Crystal, Symmetry, Functional, Remark, Result
Tl2U3MoO12, C2/m, r²SCAN+U, -, volume of the unit cell 665.6 Å³; number of atoms in the cell 36; volume per atom 18.49 Å³
GaInSSe, R3m, r2SCAN, doubtful: the cell may not be fully relaxed, volume of the unit cell (hexagonal axes) 266.1 Å³; number of formula units Z 3; volume per atom 22.17 Å³
InAgSn8, C222, MACE-MPA-0 (machine-learned potential), -, volume of the unit cell (Z = 2) 552.2 Å³
CdHgSn2Se2, Pm, PBEsol, -, volume of the unit cell 153.2 Å³; number of formula units Z 1; volume per atom 25.54 Å³